## MgGeN2 (R-3m)
PBEsol+D3 results
lowest ω_opt(Γ) (< 0 if imaginary): 221.3 1/cm